When K2CuF4 [Cmce, orthorhombic] is calculated with r2SCAN, the formation energy is -2.56 eV atom⁻¹.
We ran r2SCAN on Am2Ge [P-62m, hexagonal] and found that its formation energy is -0.62 eV atom⁻¹.
We ran r2SCAN on Ni2PtSe4 [P-1, triclinic] and found that its formation energy is -0.32 eV atom⁻¹.
When Ta2Pb [Cmcm, orthorhombic] is calculated with LAK (remark: doubtful: it includes the strain energy of another functional's geometry), the formation energy is 0.48 eV atom⁻¹.
We ran MACE-MPA-0 (machine-learned potential) on CaHfO3 [R3c, rhombohedral] and found that its formation energy is -3.55 eV atom⁻¹. In experiments on CaHfO3 (Pnma), the formation enthalpy is -433 kcal/mol (298 K).
When BaSr7Mn2Ti6O24 [Amm2, orthorhombic] is calculated with r²SCAN+U, the formation energy is -3.22 eV atom⁻¹.
We ran r²SCAN+rVV10 on MgNb2N4 [P3, trigonal] and found that its formation energy is -1.17 eV atom⁻¹.
We ran r2SCAN on TiNb3 [Fm-3m, cubic] and found that its formation energy is 0.04 eV atom⁻¹.
When Zn2AuRe2SbO14 [P-31c] is calculated with r²SCAN+rVV10, the formation energy is -1.38 eV atom⁻¹.
When Rb3NaAg2H6 [P-3m1, trigonal] is calculated with r2SCAN, the formation energy is -0.15 eV atom⁻¹.
We ran r2SCAN on RhSbO4 [P21/c, monoclinic] and found that its formation energy is -1.30 eV atom⁻¹.
When Mg4YCu2 [R-3m, rhombohedral] is calculated with r²SCAN+SOC (remark: doubtful: it includes the strain energy of another functional's geometry), the formation energy is -0.09 eV atom⁻¹.
When O1-NiO2 is calculated with r²SCAN+U+rVV10, the formation energy is -0.67 eV atom⁻¹.
When Sm2Te5 [Cmcm, orthorhombic] is calculated with r²SCAN+rVV10, the formation energy is -1.29 eV atom⁻¹.
We ran r2SCAN on Y3Ir2Pd [Cmmm] and found that its formation energy is -0.90 eV atom⁻¹.
When SrRh3P3 [C2/m, monoclinic] is calculated with r2SCAN, the formation energy is -0.94 eV atom⁻¹.
We ran r2SCAN on Sr2Pd3SnAs4 [P-4m2, tetragonal] and found that its formation energy is -0.70 eV atom⁻¹.
When TiMnIrGe [F-43m, cubic] is calculated with MS2, the formation energy is -0.65 eV atom⁻¹.
We ran r2SCAN on Pd2PtCu [Cmcm, orthorhombic] and found that its formation energy is -0.06 eV atom⁻¹.
We ran r²SCAN+rVV10 on Fr3Rb(TeO3)2 [P-3m1, trigonal] and found that its formation energy is -1.63 eV atom⁻¹.
We ran r2SCAN on SrMgGa [P4/nmm, tetragonal] and found that its formation energy is -0.38 eV atom⁻¹.
When Mg2NiCu [P4/mmm, tetragonal] is calculated with r²SCAN+rVV10, the formation energy is -0.05 eV atom⁻¹.
When SrCrF6 [R-3, rhombohedral] is calculated with r²SCAN+U, the formation energy is -3.28 eV atom⁻¹.
When Ti6Ga2C [P4/mmm, tetragonal] is calculated with LDA (remark: doubtful: it includes the strain energy of another functional's geometry), the formation energy is -0.53 eV atom⁻¹.